DFT results

Compound; Symmetry; Method; Result
cubic Nb6SbSn; Pm-3, #200; PBE; "unit cell volume 149.8 Å³; number of formula units Z 1"
triclinic Cl6CuHgLi2; P1, #1; r2SCAN; unit cell volume (Z = 1) 219.4 Å³
hexagonal As2Cr3Fe3Ge; P-62m, #189; PBEsol; "unit cell volume (9 atoms) 110.5 Å³; volume per atom 12.28 Å³"
Cu3AgZn2Si2S8; C2; PET-OMAD-S (machine-learned potential); unit cell volume (Z = 2) 581.6 Å³
BaBe2P2; I4/mmm; r²SCAN+rVV10; "unit cell volume 179.1 Å³; number of formula units Z 2"
tetragonal Ag3Ca2Sc; P4/mmm, #123; r²SCAN+D3(BJ)-ATM; unit cell volume (Z = 1) 136.0 Å³
PtSeS; P3m1; rev-vdW-DF2; unit cell volume (Z = 3) 174.6 Å³
monoclinic SeTe3Zr2; Cm, #8; HSE06; unit cell volume (12 atoms) 302.5 Å³